| compound | space group | theory | result |
|---|---|---|---|
| MgCoZn | Imma | r²SCAN | mean Bader atomic volume of magnesium 6.1 Å3; mean Bader atomic volume of cobalt 19.3 Å3; mean Bader atomic volume of zinc 17.9 Å3 |
| K3BaAc2O6 | C2/m | r²SCAN | mean Bader atomic volume of potassium 20.7 Å3; mean Bader atomic volume of barium 25.0 Å3; mean Bader atomic volume of actinium 22.6 Å3; mean Bader atomic volume of oxygen 18.6 Å3 |
| In3Ga4Ge2 | P-62m | r²SCAN | mean Bader atomic volume of indium 22.8 Å3; mean Bader atomic volume of gallium 19.3 Å3; mean Bader atomic volume of germanium 22.8 Å3 |
| SrNiOS | P4/nmm | r²SCAN | mean Bader atomic volume of strontium 17.3 Å3; mean Bader atomic volume of nickel 10.4 Å3; mean Bader atomic volume of oxygen 13.1 Å3; mean Bader atomic volume of sulfur 28.0 Å3 |
| Zr2TaIn | P4/mmm | r²SCAN | mean Bader atomic volume of zirconium 17.2 Å3; mean Bader atomic volume of tantalum 24.7 Å3; mean Bader atomic volume of indium 26.2 Å3 |
| Bi2SeS2 | R-3m | r²SCAN+rVV10 | mean Bader atomic volume of bismuth 23.0 Å3; mean Bader atomic volume of selenium 29.6 Å3; mean Bader atomic volume of sulfur 30.0 Å3 |
| FeOF | Pmc21 | r²SCAN+U | mean Bader atomic volume of iron 7.7 Å3; mean Bader atomic volume of oxygen 12.9 Å3; mean Bader atomic volume of fluorine 12.4 Å3 |
| CrRuSb6 | C2/m | r²SCAN+rVV10 | mean Bader atomic volume of chromium 13.8 Å3; mean Bader atomic volume of ruthenium 19.7 Å3; mean Bader atomic volume of antimony 28.7 Å3 |
| Nb2Mn3Fe | P63/mmc | r²SCAN | mean Bader atomic volume of niobium 15.3 Å3; mean Bader atomic volume of manganese 13.0 Å3; mean Bader atomic volume of iron 13.7 Å3 |
| C11H10ClN3O | P-1 | r²SCAN+rVV10 | mean Bader atomic volume of carbon 9.7 Å3; mean Bader atomic volume of hydrogen 6.0 Å3; mean Bader atomic volume of oxygen 18.1 Å3; mean Bader atomic volume of nitrogen 12.3 Å3; mean Bader atomic volume of chlorine 29.7 Å3 |
| C10H8CoN8O2 | P-1 | r²SCAN+rVV10 | mean Bader atomic volume of cobalt 8.9 Å3; mean Bader atomic volume of carbon 8.3 Å3; mean Bader atomic volume of oxygen 14.7 Å3; mean Bader atomic volume of nitrogen 15.2 Å3; mean Bader atomic volume of hydrogen 5.9 Å3 |
| ScNi2In2 | P-3m1 | r²SCAN | mean Bader atomic volume of scandium 11.3 Å3; mean Bader atomic volume of nickel 16.8 Å3; mean Bader atomic volume of indium 21.4 Å3 |